| Compound | Space group | Case | Theory | Remark | Energy of formation [eV] |
|---|---|---|---|---|---|
| CsRbPtC2 | P3m1 | neutral C self-interstitial (C_i), 30-atom cell, from the pure elements | DFT (LDA) | doubtful: it includes the strain energy of another functional's geometry | 2.62 |
| Cd2HgZnS4 | P1 | neutral vacant Zn site (Va_Zn), 32-atom cell, from the pure elements | PBEsol+D3 | doubtful: it includes the strain energy of another functional's geometry | 4.20 |
| Cd3Hg3S5Te | P3m1 | neutral Te self-interstitial (Te_i), 36-atom cell, from the pure elements | r²SCAN+D3(BJ)+SOC | doubtful: it includes the strain energy of another functional's geometry | 1.32 |
| In2Al2PSb3 | Pm | neutral Al on the P site (Al_P), 32-atom cell, from the pure elements | DFT-HSE06 | doubtful: it includes the strain energy of another functional's geometry | 2.23 |